At the r²SCAN+SOC level, hole carriers in K2AgTaS4 in Fddd shows a maximum power factor per unit relaxation time (PF/τ) at 300 K of 9.7 ×10¹⁰ W/(m K² s), a maximum power factor per unit relaxation time (PF/τ) at 600 K of 24 ×10¹⁰ W/(m K² s) and a maximum power factor per unit relaxation time (PF/τ) at 900 K of 35 ×10¹⁰ W/(m K² s).
According to r²SCAN+SOC, hole carriers in monoclinic Mg2NiH4 has a maximum power factor per unit relaxation time (PF/τ) at 300 K of 26 ×10¹⁰ W/(m K² s), a maximum power factor per unit relaxation time (PF/τ) at 600 K of 52 ×10¹⁰ W/(m K² s) and a maximum power factor per unit relaxation time (PF/τ) at 900 K of 64 ×10¹⁰ W/(m K² s).
According to HSE06+SOC, electrons in the conduction band of Sr2SiSe2S2 in P21/m has a maximum PF/τ at 300 K with a Seebeck coefficient of at least 100 μV/K in magnitude of 5.1 ×10¹⁰ W/(m K² s) and a maximum PF/τ at 600 K with a Seebeck coefficient of at least 100 μV/K in magnitude of 15 ×10¹⁰ W/(m K² s).
According to r²SCAN+SOC, electrons in the conduction band of Ag2SO3 in P21/c has a maximum power factor per unit relaxation time (PF/τ) at 300 K of 14 ×10¹⁰ W/(m K² s), a maximum power factor per unit relaxation time (PF/τ) at 600 K of 26 ×10¹⁰ W/(m K² s) and a maximum power factor per unit relaxation time (PF/τ) at 900 K of 32 ×10¹⁰ W/(m K² s).
At the HSE06+SOC level, holes in ScSiTe3 in P-31m shows a maximum power factor per unit relaxation time (PF/τ) at 300 K of 6.6 ×10¹⁰ W/(m K² s), a maximum power factor per unit relaxation time (PF/τ) at 600 K of 17 ×10¹⁰ W/(m K² s) and a maximum power factor per unit relaxation time (PF/τ) at 900 K of 28 ×10¹⁰ W/(m K² s).
According to hybrid DFT (HSE06), hole carriers in DyCuSn in P63mc has a maximum power factor per unit relaxation time (PF/τ) at 300 K of 0.055 ×10¹⁰ W/(m K² s), a maximum power factor per unit relaxation time (PF/τ) at 600 K of 0.25 ×10¹⁰ W/(m K² s) and a maximum power factor per unit relaxation time (PF/τ) at 900 K of 0.48 ×10¹⁰ W/(m K² s).
According to r²SCAN+SOC, hole carriers in LiAg3O2 in Ibam (remark: The undoped crystal's own electrons and holes change the coefficient by 10 μV/K or more up to 10¹⁸ per cm³ at 900 K, and the second set's often at heavier doping and lower temperature too. Those values hang on the gap, and on giving electrons and holes the same relaxation time. r2SCAN usually makes a gap too narrow. HSE06 gives these bands a gap of 1.83 eV) has a maximum power factor per unit relaxation time (PF/τ) at 300 K of 7.8 ×10¹⁰ W/(m K² s), a maximum power factor per unit relaxation time (PF/τ) at 600 K of 22 ×10¹⁰ W/(m K² s) and a maximum power factor per unit relaxation time (PF/τ) at 900 K of 35 ×10¹⁰ W/(m K² s).
At the r²SCAN+SOC level, electrons in the conduction band of Ruddlesden-Popper SrSm2Al2O7 shows a maximum power factor per unit relaxation time (PF/τ) at 300 K of 3.1 ×10¹⁰ W/(m K² s), a maximum power factor per unit relaxation time (PF/τ) at 600 K of 8.0 ×10¹⁰ W/(m K² s) and a maximum power factor per unit relaxation time (PF/τ) at 900 K of 13 ×10¹⁰ W/(m K² s).